formula, space group, theory, net spin moment [μ_B/atom]
CaY3O2N2, I4/mmm, r²SCAN, 0.00